{"compound": "CaLu2Co9", "space_group": "No. 166", "method": "r2SCAN, from the Fermi surface", "mean plasma frequency [eV]": 3.18}
{"compound": "Sc3Te2Se", "space_group": "No. 166", "method": "r2SCAN, from the Fermi surface", "mean plasma frequency [eV]": 2.85}